Tl2Cu3(AsF6)F6 (R-3m) by r2SCAN+rVV10 => saturation magnetization 0.084 T, P(E_F) -100 %